Computed values

Ta6C5 (space group C2/m) by DFT-PBEsol => unit-cell volume 260.3 Å³, number of atoms in the cell 22
NaCuO (space group I4/mmm) by r2SCAN+U => cell volume V (Z = 8) 358.1 Å³, volume per atom 14.92 Å³
chalcopyrite CdGeP2 (space group I-42d) by DFT-PBE => unit-cell volume (Z = 4) 374.0 Å³
MgLaCuZn (space group F-43m) by rev-vdW-DF2 => cell volume V (Z = 4) 344.6 Å³